Calculated properties

crystal & symmetry & functional & result \\
\hline
AuInSe2 & P-421m & r2SCAN & electron-phonon contribution to the band gap temperature coefficient at 300 K (fixed lattice) -0.90 meV/K; constant-volume zero-point band-gap renormalisation -78 meV; vibrational correction to the static bandgap at 300 K without lattice expansion -304 meV \\
MgB$_9$N & R-3m & r2SCAN & slope of E$_g$(T) at T = 300 K -0.33 meV/K; band gap ZPR -185 meV; band gap renormalization at 300 K -242 meV; change in band gap from 0 to 300 K -57 meV; average electronic dielectric constant 6.90 \\